Computed values

CsCl-type PdIn
functional: DFT-PBEsol
electron-phonon coupling constant λ: 0.551
electrons' mean free path at 300 K: 7.848 nm

cubic dipalladium silicide (Pd2Si) (Fm-3m, no. 225)
functional: DFT-PBEsol
lowest optical phonon at the zone centre (negative if imaginary): 192.9 cm⁻¹

tetragonal SrCu2SiAs (I4mm, no. 107)
functional: DFT (r2SCAN)
volume: 17.9 Å³/atom

trigonal potassium hexafluoroplatinate (K2PtF6) (P-3m1, no. 164)
functional: r2SCAN, of the electrons alone, at long wavelengths
refractive index: 1.535
birefringence: 0.041
lab value: refractive index = 1.498 (single crystal, least principal value)

YAuS2 (P63/mmc)
functional: r2SCAN+rVV10
volume: 26.3 Å³/atom

Ca2Pd2Ge (P4/mbm)
functional: DFT (r2SCAN)
density: 5.80 g/cm³
energy above competing phases: 198 meV/atom
cohesive energy: 3.87 eV/atom
states at Fermi level: 0.52 per eV per atom

cubic SrYS2 (Fd-3m, no. 227)
functional: r2SCAN, from the optical spectrum
plasma energy of the free electrons: 4.17 eV

hexagonal ZrMoP (P-62m, no. 189)
functional: DFT (r2SCAN)
density: 7.57 g/cm³
energy above competing phases: -35 meV/atom
cohesive energy: 5.98 eV/atom
states at Fermi level: 0.38 per eV per atom

rhombohedral B2AsSb (R3m, no. 160), uniaxial strain ε = -0.75% along [0001]
functional: mBJ
theoretical smallest direct gap: 1.881 eV

Sn impurity in Cu at 250 °C and −1.5 GPa
functional: LDA
remark: positive pressure is hydrostatic tension
solute-vacancy binding energy: 0.465 eV
attempt frequency: 3.41 THz
activation energy of the solute's diffusion: 1.86 eV
log10 of the solute's D in cm²/s: -19.96

double perovskite strontium iron molybdenum oxide (I4/m, no. 87)
functional: DFT-PBE
net moment: 0.40 μB/atom
lab value: saturation moment per atom = 0.39 μB (double perovskite, highly B-site ordered sample, highest value obtained)

SrCu2Ga (R-3m)
functional: DFT-PBEsol
rise of the phonon-limited resistivity with temperature at 300 K: 0.35 % per K

trigonal MnCo2 (0001) (P-3m1, no. 164), 17.9 Å thick film
functional: WC
remark: doubtful
density of states at the Fermi level: 1.648 states/eV per atom

tetragonal ordered In0.5Al0.5P (P-4m2, no. 115)
functional: DFT-PBEsol
bulk modulus: 76 GPa

Pt/2-layer MgSe/InP(110) stack
functional: DFT-PBEsol
log10 of the density of mid-gap states: 13.32 per eV and cm²
work of separation: 1.24 J/m²

cubic La3Sn (Pm-3m, no. 221)
functional: DFT (r2SCAN)
density: 6.91 g/cm³
cohesive energy: 4.32 eV/atom
states at Fermi level: 1.24 per eV per atom